Calculated properties

With HSE06 with spin–orbit coupling, we obtain for p-type transport in Ag2Zn3F8 in C2/m (remark: The holes are so heavy that they may hop rather than move in bands, which the calculation assumes) a Seebeck coefficient at 300 K (doping 1e+18 per cm³) of 778 μV/K, a Seebeck coefficient at 300 K (doping 1e+19 per cm³) of 580 μV/K, a Seebeck coefficient at 300 K (doping 1e+20 per cm³) of 382 μV/K and a Seebeck coefficient at 300 K (doping 1e+21 per cm³) of 183 μV/K. Calculations on electrons in ZnSnAsP in Cc with r²SCAN with spin–orbit coupling (remark: The undoped crystal's own electrons and holes change the coefficient by 10 μV/K or more up to 10¹⁸ per cm³ at 900 K, and the second set's often at heavier doping and lower temperature too. Those values hang on the gap, and on giving electrons and holes the same relaxation time. r2SCAN usually makes a gap too narrow. HSE06 gives these bands a gap of 1.14 eV) yield a Seebeck coefficient at 300 K (doping 1e+18 per cm³) of -157 μV/K, a Seebeck coefficient at 300 K (doping 1e+19 per cm³) of -51 μV/K and a Seebeck coefficient at 300 K (doping 1e+20 per cm³) of -79 μV/K. With HSE06 with spin–orbit coupling, we obtain for p-type transport in KNaS2O7 in P-1 (remark: The holes are so heavy that they may hop rather than move in bands, which the calculation assumes) a Seebeck coefficient at 300 K (doping 1e+18 per cm³) of 790 μV/K, a Seebeck coefficient at 300 K (doping 1e+19 per cm³) of 592 μV/K, a Seebeck coefficient at 300 K (doping 1e+20 per cm³) of 394 μV/K and a Seebeck coefficient at 300 K (doping 1e+21 per cm³) of 200 μV/K. Calculations on negative charge carriers (e⁻) in C4H5ON2I in P-1 with HSE06 with spin–orbit coupling yield a Seebeck coefficient at 300 K (doping 1e+18 per cm³) of -654 μV/K, a Seebeck coefficient at 300 K (doping 1e+19 per cm³) of -456 μV/K, a Seebeck coefficient at 300 K (doping 1e+20 per cm³) of -261 μV/K and a Seebeck coefficient at 300 K (doping 1e+21 per cm³) of -87 μV/K. With r²SCAN with spin–orbit coupling, we obtain for negative charge carriers (e⁻) in α-CdCrO4 a Seebeck coefficient at 300 K (doping 1e+18 per cm³) of -654 μV/K, a Seebeck coefficient at 300 K (doping 1e+19 per cm³) of -456 μV/K, a Seebeck coefficient at 300 K (doping 1e+20 per cm³) of -263 μV/K and a Seebeck coefficient at 300 K (doping 1e+21 per cm³) of -110 μV/K. With HSE06 with spin–orbit coupling, we obtain for negative charge carriers (e⁻) in CaAl2O(BO3)2 in R-3c a Seebeck coefficient at 300 K (doping 1e+18 per cm³) of -416 μV/K, a Seebeck coefficient at 300 K (doping 1e+19 per cm³) of -224 μV/K and a Seebeck coefficient at 300 K (doping 1e+20 per cm³) of -73 μV/K. With r²SCAN with spin–orbit coupling, we obtain for electrons in BaTe3 in P-421m (remark: The undoped crystal's own electrons and holes change the coefficient by 10 μV/K or more up to 10¹⁸ per cm³ at 900 K, and the second set's often at heavier doping and lower temperature too. Those values hang on the gap, and on giving electrons and holes the same relaxation time. r2SCAN usually makes a gap too narrow. HSE06 gives these bands a gap of 1.38 eV) a Seebeck coefficient at 300 K (doping 1e+18 per cm³) of -485 μV/K, a Seebeck coefficient at 300 K (doping 1e+19 per cm³) of -288 μV/K, a Seebeck coefficient at 300 K (doping 1e+20 per cm³) of -115 μV/K and a Seebeck coefficient at 300 K (doping 1e+21 per cm³) of -58 μV/K. With HSE06 with spin–orbit coupling, we obtain for holes in Sr2La2MgTi3O12 in P1 a Seebeck coefficient at 300 K (doping 1e+18 per cm³) of 652 μV/K, a Seebeck coefficient at 300 K (doping 1e+19 per cm³) of 454 μV/K, a Seebeck coefficient at 300 K (doping 1e+20 per cm³) of 258 μV/K and a Seebeck coefficient at 300 K (doping 1e+21 per cm³) of 97 μV/K.